Simulation summary

According to MACE-MPA-0 (machine-learned potential), Cu1 Mg4 Pt5 [P4/mmm] has a unit cell volume (10 atoms) of 153.9 Å³ and a volume per atom of 15.39 Å³.
According to DFT (PBEsol), Rh3 Ru1 [Pm-3m] has a unit-cell volume of 53.82 Å³ and a number of formula units Z of 1.
At the MACE-MPA-0+D3(BJ) (machine-learned potential) level, antiperovskite Ti₃AlN shows a unit cell volume (5 atoms) of 67.84 Å³.
According to PET-OMat-S (machine-learned potential), Cu2 Ni2 Rh1 [I4/mmm] has a unit-cell volume (Z = 2) of 119.4 Å³.
According to DFT (r2SCAN), Al3 Ti1 [P4/mmm] has a volume of the conventional unit cell of 64.56 Å³ and a number of atoms in the cell of 4.
According to DFT (PBEsol), Ge1 Pd8 Sn1 [C2/m] has a unit-cell volume of 325.9 Å³ and a number of formula units Z of 2.
At the MACE-MPA-0 (machine-learned potential) level, Hf4N5 [I4/m] shows a volume of the unit cell (18 atoms) of 227.8 Å³ and a volume per atom of 12.66 Å³.
According to DFT (PBEsol), Hg1 Sn1 Ti2 [Pmmm] has a volume of the unit cell of 72.80 Å³ and a number of atoms in the cell of 4.
At the r2SCAN+rVV10 level, Br2 Na1 Tl1 [I4₁/amd] shows a conventional cell volume (Z = 4) of 505.3 Å³ and a volume per atom of 31.58 Å³.
According to HSEsol, Co1 Ta1 V1 [Ima2] has a unit cell volume of 161.5 Å³ and a number of atoms in the cell of 12.
According to rVV10, S1 Se6 Tl8 W1 [P3m1] has a unit cell volume (Z = 1) of 497.0 Å³.
According to DFT (LDA), As1 H1 Sr1 Zn1 [P3m1] has a volume of the unit cell (4 atoms) of 69.10 Å³ and a volume per atom of 17.27 Å³.